DFT results

* LaRuSi₃ in I4mm, no. 107: DFT (r2SCAN) interband ε_2 at 3 eV 13, interband ε_2 at 5 eV 11
* PdAgAu₂ in Fm-3m, no. 225: DFT (r2SCAN) interband ε_2 at 0.5 eV 86, interband ε_2 at 0.75 eV 21, interband ε_2 at 1 eV 11, interband ε_2 at 1.25 eV 12, interband ε_2 at 1.5 eV 12, interband ε_2 at 2 eV 13